Calculated properties

compound; symmetry; functional; remark; calculated onset above band gap [eV]; onset of direct absorption at 10 per μm [eV]; direct absorption at 589 nm [per μm]; efficiency of an ideal solar cell 0.5 μm thick by direct absorption [%]
Li3TcH7; P1; r2SCAN shifted to the HSE06 gap; -; 0.21; 2.58; 0.00; 15.8
tetragonal Ba2MoO6Tm; I4/mmm, #139; r2SCAN+U shifted to the HSE06 gap; 4f levels left out; 1.90; 3.15; 0.098; 3.4
monoclinic AgO7P2Sr; P21/c, #14; r2SCAN shifted to the HSE06 gap; -; 0.04; 2.43; 0.00; 12.4
trigonal AmMnO6Sb; P-31c, #163; r2SCAN+U shifted to the HSE06 gap; -; 0.11; 2.49; 0.00; 13.5
orthorhombic cadmium antimonide; Pbca, #61; r2SCAN+rVV10 shifted to the HSE06 gap; -; 0.35; 1.37; 46; 12.8
OsIBr3; Cc; r2SCAN+rVV10 shifted to the HSE06 gap; -; 0.07; 1.01; 25; 28.5
Rb4CrSe4; P42/nmc; r2SCAN+rVV10 shifted to the HSE06 gap; -; 0.11; 2.22; 8.9; 20.9
triclinic ClEuMoO4; P-1, #2; r2SCAN shifted to the HSE06 gap; -; 0.01; 2.13; 0.00; 20.3